Simulation summary

| crystal | symmetry | functional | remark | magnetic moment per formula unit [μB] |
|---|---|---|---|---|
| monoclinic Ba(ClO2)2 (barium chlorite) | No. 12 | r²SCAN+rVV10 | - | 0.00 |
| orthorhombic InLaN2 | No. 26 | HSE | - | 0.00 |
| KTl2NpBr8 | C2/m | r²SCAN+rVV10 | - | 4.00 |
| tetragonal InRuSc2 | No. 123 | r²SCAN | - | 0.00 |
| cubic Ni3Pu | No. 221 | r²SCAN+SOC | doubtful; another spin order may be lower | 4.18 |
| rhombohedral MnAgS2 | No. 160 | OFR2 | another spin order may be lower | 2.07 |
| hexagonal Fe3N (triiron nitride) | No. 187 | LDA | another spin order may be lower | 2.21 |
| triclinic Nb3TaNi4Sb4O24 | No. 1 | r²SCAN+U | the magnetic order is undecided | 0.00 |
| cubic Tc2WSc | No. 225 | r²SCAN | the magnetic order is undecided | 0.26 |
| K2VBr3F | Immm | r²SCAN | not the ground state | 3.00 |
| hexagonal ZnCa2Si3 | No. 191 | r²SCAN | - | 0.00 |
| trigonal CrCuAs2S6 | No. 163 | r²SCAN+rVV10 | the magnetic order is undecided | 0.00 |
| orthorhombic FeW3B3 | No. 63 | r²SCAN | - | 1.57 |
| strontianite (strontium carbonate) | No. 62 | r²SCAN | - | 0.00 |
| trigonal Ag3K2BH4 | No. 156 | r²SCAN | - | 0.00 |
| hexagonal NiRuCo2 | No. 187 | GGA-PBEsol | not the ground state | 3.51 |
| chalcopyrite CuInSe2 | I-42d | HSE | - | 0.00 |
| chalcopyrite lithium indium sulfide | - | r²SCAN+rVV10 | - | 0.00 |
| MgVPd2 | P4/mmm | r²SCAN | - | 0.00 |
| monoclinic GaZn3Ni5As | No. 8 | r²SCAN+rVV10 | - | 0.00 |
| tetragonal PtCoTi4 | No. 123 | LDA | - | 0.00 |
| monoclinic Pt2La5 | No. 15 | r²SCAN | the magnetic order is undecided | 0.49 |
| hexagonal IrLa | No. 194 | optB86b-vdW | - | 0.00 |
| AgMnCdAlO4 | I-4 | mBEEF | another spin order may be lower | 5.00 |